PET-MAD-S 1.6 (machine-learned potential) predicts that TlLaSeTe in R3m has a unit cell volume (hexagonal axes, Z = 3) of 426.6 Å³. PBE+U predicts that CrYRbO<sub>4</sub> in P4/nmm has a cell volume of 197.3 Å³ and a number of atoms in the cell of 14. mBEEF predicts that AgTl2AsTe2 in I-4m2 has a conventional cell volume (12 atoms) of 400.2 Å³. CHGNet 0.3.0 (machine-learned potential) predicts that β-Zr has a volume of the conventional unit cell of 45.94 Å³, a number of atoms in the cell of 2 and a volume per atom of 22.97 Å³.